DFT results

crystal, symmetry, functional, result
SnTe2, P63mc, rev-vdW-DF2, unit cell volume (6 atoms) 188.5 Å³; volume per atom 31.42 Å³
MgAg2SnSe4, I-42m, HSE06, unit cell volume (16 atoms) 441.2 Å³
PtCaBa, P4/nmm, PET-OMat-S (machine-learned potential), unit cell volume 191.5 Å³; number of atoms in the cell 6; volume per atom 31.91 Å³
CsAuCuTe2, Cmme, r2SCAN, unit cell volume (Z = 4) 663.5 Å³; volume per atom 33.17 Å³
Pt5Sn, C2/m, HSE06, unit cell volume 190.1 Å³; number of formula units Z 2; volume per atom 15.84 Å³
HfBi2PbO6, R3, MACE-MPA-0 (machine-learned potential), unit cell volume (hexagonal axes) 489.5 Å³; number of atoms in the cell 30
Co5Ru2, R-3m, r2SCAN, unit cell volume (hexagonal axes) 250.0 Å³; number of formula units Z 3
Mg2SrP2, I4/mmm, PBEsol, unit cell volume 220.3 Å³; number of formula units Z 2
PbNi2LaSi, I4mm, r2SCAN, unit cell volume (10 atoms) 191.7 Å³
Be3Cu2Zr, P6/mmm, r2SCAN, unit cell volume 70.08 Å³; number of atoms in the cell 6
Ga3Al2N2P3, Cm, r2SCAN+D4, unit cell volume (Z = 2) 317.5 Å³
MnBr2, Pnnm, r2SCAN+U+rVV10, unit cell volume (Z = 2) 158.5 Å³
GeScSbSe4, I-4m2, SevenNet-0 (machine-learned potential), unit cell volume 359.0 Å³; number of formula units Z 2; volume per atom 25.64 Å³
Mg3BN3, P4/mmm, r2SCAN0, unit cell volume (7 atoms) 73.59 Å³; volume per atom 10.51 Å³
Hf3Si3N8, C2, MACE-MPA-0+D3(BJ) (machine-learned potential), unit cell volume (Z = 2) 323.0 Å³
ZnIrNbMg, F-43m, r2SCAN, unit cell volume (16 atoms) 249.8 Å³; volume per atom 15.62 Å³
Ni2LaMgSb2, P-3m1, SCAN, unit cell volume 119.1 Å³; number of formula units Z 1; volume per atom 19.85 Å³
PbCdSn2Se4, C2/m, LDA, unit cell volume (16 atoms) 409.0 Å³
Zr3GeO8, P2/m, PBE, unit cell volume (12 atoms) 147.1 Å³; volume per atom 12.26 Å³
Sn3Co2Zr3, P-62m, PET-OMat-S (machine-learned potential), unit cell volume (8 atoms) 154.8 Å³
Po3Se2S4, P1, HSE06+D3(BJ), unit cell volume 231.0 Å³; number of formula units Z 1
AlGe5, Pmm2, r2SCAN, unit cell volume 1706 Å³; number of formula units Z 13
AlTeBr, Pbca, HSE06+D3, unit cell volume 748.6 Å³; number of atoms in the cell 24
CuPd5Sc2, Pbam, r2SCAN, unit cell volume 244.5 Å³; number of formula units Z 2